Computed values

crystal	space group	case	theory	remark	cleavage energy [J/m2]
hafnium zirconium tin sulfide HfZrSn2S8	#6	sheet, layer number N = 1	r2SCAN+D3(BJ)	-	0.30
BiSbTe3	C2/m	sheet, 1 layer	vdW-DF-C09	-	0.46
hafnium tin sulfide Hf2SnS6	#12	sheet, 2-layer slab	optB88-vdW	-	0.39
copper tin oxide CuSn3O4	#25	sheet, 2-layer slab	r2SCAN+rVV10	-	0.44
ScSbSe2Te	#160	sheet, layer number N = 1	MACE-MPA-0+D3(BJ) (machine-learned potential)	-	0.55
Ge2SSe	Pmc21	sheet, 4 layers	rev-vdW-DF2	doubtful	0.47
CdCl2	R-3m	sheet, 2 layers	PBE+D3(BJ)	-	0.20
SnGeS4	#10	sheet, 3-layer slab	PET-MAD-S 1.6+D3(BJ) (machine-learned potential)	-	0.34
GeSb2Te4	#160	sheet, layer number N = 1	optB88-vdW	-	0.41
4H-SnS2	-	sheet, 4-layer slab	PBE+D3(BJ)	-	0.33
palladium niobium sulfide PdNb2S6	#12	sheet, 2-layer slab	rev-vdW-DF2	-	0.40
Sb2Ge3O9	#176	sheet, 2-layer slab	MACE-MPA-0+D3(BJ) (machine-learned potential)	-	0.75
manganese bismuth sulfide MnBi2S4	#166	sheet, layer number N = 1	rev-vdW-DF2	-	0.29
niobium selenide NbSe2	#194	sheet, layer number N = 1	PBE+D3(BJ)	-	0.63
As2Se3	#14	sheet, 2-layer slab	PBE+D3	-	0.37
PtSSe	#164	sheet, 3-layer slab	PBE+D3(BJ)	-	0.64
WMoO6	Pmc21	sheet, 2 layers	rev-vdW-DF2	-	0.32
yttrium chloride YCl3	#12	sheet, 2-layer slab	PET-OMAD-S+D3(BJ) (machine-learned potential)	-	0.24
HfSSe	P3m1	sheet, 2 layers	SevenNet-0+D3(BJ) (machine-learned potential)	-	0.45
3R-TaS2	#160	sheet, 2-layer slab	optB88-vdW	-	0.46
lead bromide PbBr2	#64	sheet, 3-layer slab	LDA	-	0.12
tungsten sulfide WS2	#194	sheet, layer number N = 1	LDA	-	0.20
BiSbS3	#160	sheet, layer number N = 1	PET-OMat-S+D3(BJ) (machine-learned potential)	-	0.32
InGa5Te5Se	Cm	sheet, 1 layer	MACE-MPA-0+D3(BJ) (machine-learned potential)	-	0.33
2H-WSSe	#186	sheet, 2-layer slab	MACE-MPA-0+D3(BJ) (machine-learned potential)	-	0.53
Bi2Te3-type In2Te3	#166	sheet, layer number N = 1	PBE+D3(BJ)	-	0.54
β-InSe	P63/mmc	sheet, 2 layers	r2SCAN+D3(BJ)	-	0.26
tantalum zinc sulfide Ta2ZnS4	#164	sheet, 2-layer slab	PBE+D3(BJ)	-	0.59
1T-PtSe2	#164	sheet, 2-layer slab	vdW-DF-C09	-	0.50
InGaSeTe	R3m	sheet, 1 layer	PET-OMAD-S+D3(BJ) (machine-learned potential)	-	0.50
Sb2S3	#12	sheet, 2-layer slab	PBE+D3(BJ)	-	0.31
1T-TiSe2	-	sheet, layer number N = 1	rev-vdW-DF2	-	0.38